r2SCAN0 predicts that NiCO3 (R-3c) has a conventional cell volume (hexagonal axes) of 265.8 Å³ and a number of atoms in the cell of 30. PET-OMat-S (machine-learned potential) predicts that LaNiZn (P-62m) has a cell volume of 179.9 Å³ and a number of formula units Z of 3. LDA predicts that Au7Ge (No. 225) has a unit cell volume of 537.0 Å³, a number of atoms in the cell of 32 and a volume per atom of 16.78 Å³. PET-OMAD-S (machine-learned potential) gives RuIrPd (P3m1) a conventional cell volume of 83.73 Å³ and a number of formula units Z of 2. SevenNet-l3i5+D3(BJ) (machine-learned potential) predicts that tetragonal PbTiO3 has a volume of the conventional unit cell of 64.56 Å³ and a number of formula units Z of 1. r²SCAN gives NiBi2 (No. 12) a volume of the unit cell of 289.4 Å³ and a number of formula units Z of 4. r2SCAN+U predicts that CsUNbO6 (No. 14) has a volume of the conventional unit cell (Z = 4) of 685.4 Å³ and a volume per atom of 19.04 Å³. GGA-PBE gives Rb2ClBr (No. 123) a cell volume V of 137.8 Å³, a number of formula units Z of 1 and a volume per atom of 34.44 Å³. optB88-vdW predicts that La2CuC (Immm) has a cell volume (8 atoms) of 200.7 Å³. r²SCAN predicts that ZrCuB (Cmcm) has a cell volume of 153.7 Å³, a number of formula units Z of 4 and a volume per atom of 12.81 Å³. r2SCAN+rVV10 predicts that C24H22CuN4O8 (No. 2) has a unit cell volume of 561.1 Å³ and a number of formula units Z of 1. GGA-PBEsol predicts that Mg5Se2Te3 (No. 119) has a unit cell volume of 606.3 Å³ and a number of formula units Z of 2. PET-OMat-S (machine-learned potential) gives Na3V6N11 (No. 100) a cell volume of 573.9 Å³ and a number of formula units Z of 2. r²SCAN gives Mg31Ru32GaP32 (No. 8) a conventional cell volume of 2797 Å³ and a number of atoms in the cell of 192. PET-OMat-S (machine-learned potential) predicts that Co4In3Sn3 (No. 13) has a unit cell volume (Z = 2) of 358.2 Å³ and a volume per atom of 17.91 Å³. N12 predicts that CuAgZn2 (No. 225) has a cell volume of 227.0 Å³ and a number of atoms in the cell of 16. MACE-MPA-0 (machine-learned potential) gives Ti4CoAg3 (No. 123) a unit cell volume (Z = 1) of 129.8 Å³. GGA-PBEsol gives SnPbSi (Imm2) a unit cell volume (12 atoms) of 372.4 Å³. r²SCAN gives Ba3HfO5 (C2/m) a cell volume of 708.5 Å³ and a number of formula units Z of 4. r2SCAN+D4 gives CH3BF2 (No. 11) a unit cell volume of 144.3 Å³ and a number of atoms in the cell of 14. MACE-MPA-0 (machine-learned potential) predicts that ilmenite ZnSnO3 has a cell volume V (hexagonal axes) of 356.7 Å³ and a number of atoms in the cell of 30. GGA-PBEsol gives K2SCl6 (No. 12) a volume of the conventional unit cell of 450.1 Å³ and a number of formula units Z of 2. r²SCAN gives ThTaO4Cl (No. 12) a unit-cell volume of 532.6 Å³ and a number of formula units Z of 4. r²SCAN gives B4C (Cm) a cell volume V (Z = 6) of 216.3 Å³. r2SCAN+rVV10 gives Be2SiC2 (No. 115) a cell volume (5 atoms) of 40.45 Å³ and a volume per atom of 8.090 Å³. HSE06 predicts that MoRu2Ni (No. 123) has a unit cell volume of 52.08 Å³ and a number of formula units Z of 1. r²SCAN gives Li2CoS2 (No. 115) a conventional cell volume of 81.95 Å³ and a number of formula units Z of 1. rSCAN gives Ru4PbSi3 (No. 146) a unit-cell volume (hexagonal axes, Z = 3) of 350.5 Å³ and a volume per atom of 14.60 Å³. MACE-MPA-0 (machine-learned potential) predicts that Mg3HfAu4 (No. 123) has a cell volume (Z = 1) of 147.3 Å³. vdW-DF-cx predicts that scheelite-type BiAsO4 has a cell volume V of 303.8 Å³ and a number of atoms in the cell of 24. LDA predicts that C40 NbSi2 has a conventional cell volume (Z = 3) of 128.7 Å³. rev-vdW-DF2 gives TaSn2S6 (No. 164) a unit-cell volume of 195.1 Å³ and a number of atoms in the cell of 9.